We ran r2SCAN on AuAg2 in Immm, no. 71 and found that its L* value is 96, its a* is -8, its CIELAB b* is 24 and its colour coordinate C* (CIELAB) is 25. We ran r2SCAN on Ti2P in I4/mmm, no. 139 and found that its L* value is 77, its a* is 5, its CIELAB b* is 8 and its colour coordinate C* (CIELAB) is 9. We ran r2SCAN on Ga5Rh6Zr in Cmmm, no. 65 and found that its L* value is 74, its a* is 0.00, its CIELAB b* is -1 and its colour coordinate C* (CIELAB) is 1. When tau-boride Co21Zr2B6 is calculated with r2SCAN, the L* value is 81, the CIELAB b* is 6 and the colour coordinate C* (CIELAB) is 6. We ran r2SCAN on Zn2Ca in P63/mmc, no. 194 and found that its L* value is 86, its a* is 0.00, its CIELAB b* is -2 and its colour coordinate C* (CIELAB) is 2. We ran r2SCAN on AlTi2HfN in P4/mmm, no. 123 and found that its L* value is 77, its a* is -2, its CIELAB b* is -3 and its colour coordinate C* (CIELAB) is 3. When Zn2PtY2 in C2/m, no. 12 is calculated with r2SCAN, the L* value is 79, the a* is 0.00, the CIELAB b* is 11 and the colour coordinate C* (CIELAB) is 11. We ran r2SCAN on MnCrAs in F-43m, no. 216 and found that its L* value is 68, its a* is -1, its CIELAB b* is -2 and its colour coordinate C* (CIELAB) is 3.